Computed values

r²SCAN+rVV10 predicts that AgBaAs (space group P6̄m2) has a B/G of 1.69, a longitudinal acoustic velocity of 3.85 km s⁻¹, a S-wave velocity V_S of 2.21 km s⁻¹, an average sound velocity of 2.46 km s⁻¹, a Debye temperature of 243 K and an amorphous limit of the lattice thermal conductivity of 0.51 W/(m·K). optPBE-vdW predicts that Ag₄Y₃LaO₄ (space group I4mm) (biaxial ε_∥ = +1%, (100) plane) has a DOS within ~0.4 eV of E_F of 0.231 states/eV per atom. r²SCAN+rVV10 with HSE06 band edges gives a N-for-Se substitution (N(Se)) in In₂Se₂S (space group I4₁md) a spectral width of the emission at T = 300 K (h⁺ capture, initial q = -1) of 0.42 eV. rSCAN predicts that delta-tungsten mononitride (shear strain of +6.75% between the [0001] and [11̄00] directions) has a DOS within ~0.2 eV of E_F of 0.519 states/eV per atom, an average band velocity magnitude at E_F of 6.657 10⁵ m/s, a strain energy per atom of 17.83 meV per atom and a τ of 8.091 GPa.